First-principles data

| Formula | Space group | Functional | Shortest distance from Pd to its first shell of neighbours [Å] | Longest distance from Pd to its first shell of neighbours [Å] |
|---|---|---|---|---|
| MnPdS3Se | Cm | r2SCAN+rVV10 | 2.388 | 2.498 |